* TiMoPt2 (space group Pmma, no. 51): r²SCAN unit cell volume (Z = 4) 247.0 Å³
* Cu3GaIr4Os2Ta2S16 (space group I-42m, no. 121): HSE unit cell volume (Z = 4) 1959 Å³